DFT results

Ba2ScTcO6 in C2/m
functional: HSE06
calculated E_gap: 0.00 eV